DFT results

| Compound | Symmetry | Case | Functional | Remark | Result |
|---|---|---|---|---|---|
| gold(III) oxide | No. 43 | - | DFT (r2SCAN) | - | K/μ 2.28; longitudinal sound velocity vL 3.85 km s⁻¹; shear-wave speed cs 2.03 km s⁻¹; average speed of sound 2.26 km s⁻¹; Debye temperature 285 K; minimum lattice thermal conductivity 0.79 W/m·K |
| BaGaAlTe4 | No. 125 | Al monovacancy (VAl) | r2SCAN+rVV10 with HSE06 band edges | further charges may be stable | (2+/+) defect level above the top of the valence band 0.31 eV; (2+/+) defect level below the bottom of the conduction band 1.35 eV; (+/-) defect level above the top of the valence band 0.68 eV; (+/-) defect level below the bottom of the conduction band 0.99 eV |
| SrMg3TiN4 | No. 88 | Li substitutional on Mg (LiMg), 16f site, fractional coordinates 0.02, 0.41, 0.56 | r2SCAN with HSE06 band edges | further charges may be stable | number of unpaired electrons (q = 0) 1; number of unpaired electrons (q = -1) 0.00 |
| Ti4SiN2S | No. 187 | - | DFT (r2SCAN) | - | Ti-3d N(EF) per eV per Ti atom 0.96; Si-3p N(EF) per eV per Si atom 0.26; N-2p N(EF) per eV per N atom 0.062; S-3p N(EF) per eV per S atom 0.071 |
| BaPd(SO4)2 | C2/m | O vacancy, site 8j at 0.0 0.26 0.31 | r2SCAN with HSE06 band edges | further charges may be stable | zero-phonon line for hole capture in charge state -1 2.89 eV; relaxation energy E_rel (hole capture, initial charge -1) 1.04 eV; average vibrational quantum for hole capture by a center of charge -1 61 meV; Huang–Rhys factor S (lower bound, hole capture, q = -1) 17.0; classical NMP hole-capture barrier (initial charge state -1) 0.82 eV; emission maximum assuming radiative hole capture by a center of charge -1 1.85 eV |
| MgZn3Te4 | I-42m | carriers: holes | full matrix elements in PBEsol, on HSE06's bands | - | hole mobility calculated with full matrix elements 100 cm² V⁻¹ s⁻¹ |
| CsInBr3 | No. 2 | (010) surface plane, film thickness 15.0 Å | hybrid DFT (HSE06) | - | average distance from each atom to its closest neighbor 2.794 Å; vertical distance between the film's topmost and bottommost nuclei 13.04 Å; smallest interatomic separation 2.553 Å |
| RbSn2Br5 | No. 140 | - | DFT (r2SCAN) | - | E_form -1.2 eV atom⁻¹ |
| Sr3MgAu3 | No. 12 | - | DFT (r2SCAN) | - | mean Sr Bader volume 21.8 Å^3; mean Mg Bader volume 9.6 Å^3; mean Au Bader volume 41.5 Å^3 |
| EuPdSi3 | No. 107 | - | DFT (r2SCAN) | - | Fermi-level density of states 0.45 per eV per atom |
| CdZnTe2(110) with a PdTe2 overlayer | - | - | r2SCAN with HSE06 band edges | this method failed its lab check | Schottky barrier to the conduction band 0.99 eV; Schottky barrier to the valence band 0.49 eV |
| Ba2Pd6SiP | R-3m | - | DFT (r2SCAN) | - | CIELAB lightness L* 74; a* value 2; CIELAB b* -1; C* value in CIELAB color space 2 |